At the HISS level, triclinic AlCu5La12S28Si3 (P1, #1) shows a calculated bandgap energy E_g from HISS of 3.16 eV.